Calculated properties

amorphous CaMgSi2O6, Cu on Mg's site, mean over sites
functional: HSE06
remark: this method failed its lab check; a learned potential made the glass; HSE06 spreads holes too much in silica
effective Hubbard U in charge state 0: 2.98 eV

non-crystalline Y40O60 (at.%), fluorine on the oxygen site, site-averaged
functional: HSE06
remark: this method failed its lab check; a learned potential made the glass; only 1 of 6 sites gave a value
effective Hubbard U in charge state 0: -0.01 eV